Simulation summary

Compound  Symmetry  Method  Result
Mn3Ni2Si  Fd-3m  DFT (r2SCAN)  volume of the unit cell 1217 Å³; number of formula units Z 16; volume per atom 12.68 Å³
AgTaF6  P42/mcm  DFT (r2SCAN)  volume of the unit cell (16 atoms) 235.4 Å³; volume per atom 14.71 Å³
ordered Sr0.5Ba0.5O2  C2/m, monoclinic  MACE-MPA-0 (machine-learned potential)  volume of the unit cell 193.2 Å³; number of atoms in the cell 12
BaHfFe2Si2  P4mm  DFT (PBE)  volume of the unit cell 123.2 Å³; number of atoms in the cell 6; volume per atom 20.54 Å³